Computed values

## Al$_{5}$P$_{3}$Se$_{3}$ [Pmm2, #25]
r2SCAN meta-GGA results
remark: signs depend on the cell's orientation
Pockels tensor component r$_{51}$: 1.21 pm/V
Pockels tensor component r$_{23}$: -1.14 pm/V
Pockels tensor component r$_{42}$: -1.14 pm/V
Pockels tensor component r$_{13}$: 0.95 pm/V
Pockels tensor component r$_{33}$: 0.41 pm/V

## As$_{2}$Mg$_{2}$Zn [P3m1, #156]
r2SCAN meta-GGA results
remark: signs depend on the cell's orientation
Pockels tensor component r$_{33}$: -1.34 pm/V
Pockels tensor component r$_{22}$: -1.06 pm/V
Pockels tensor component r$_{51}$: -0.58 pm/V
Pockels tensor component r$_{13}$: 0.01 pm/V

## Hf$_{7}$O$_{16}$Ti [P1, #1]
r2SCAN meta-GGA results
remark: signs depend on the cell's orientation
Pockels tensor component r$_{22}$: 2.07 pm/V
Pockels tensor component r$_{43}$: 1.88 pm/V
Pockels tensor component r$_{33}$: -1.64 pm/V
Pockels tensor component r$_{13}$: 0.94 pm/V
Pockels tensor component r$_{53}$: -0.86 pm/V
Pockels tensor component r$_{12}$: -0.57 pm/V

## CaN$_{4}$P$_{2}$ [Cc, #9]
r2SCAN meta-GGA results
remark: signs depend on the cell's orientation
Pockels tensor component r$_{51}$: 1.60 pm/V
Pockels tensor component r$_{13}$: 1.48 pm/V
Pockels tensor component r$_{33}$: -1.40 pm/V
Pockels tensor component r$_{21}$: 1.23 pm/V
Pockels tensor component r$_{62}$: 1.03 pm/V
Pockels tensor component r$_{23}$: -0.67 pm/V